First-principles data

monoclinic RuWN [P2/m, no. 10] by DFT-PBEsol → cell volume (Z = 2) 68.16 Å³